Calculated properties

Calculations on AsBr₄Cd₄Sb₃ in Cm with HSE06+D3(BJ) yield a unit-cell volume of 707.1 Å³, a number of atoms in the cell of 24 and a volume per atom of 29.46 Å³.

With HSEsol, we obtain for InMg₈Se₃Te₆ in P1 a cell volume (Z = 2) of 1110 Å³.

Calculations on orthorhombic silicon disulfide with rVV10 yield a unit cell volume (12 atoms) of 292.3 Å³.

With MS-B86bl, we obtain for C₂NiPr in Amm2 a volume of the unit cell (8 atoms) of 106.6 Å³.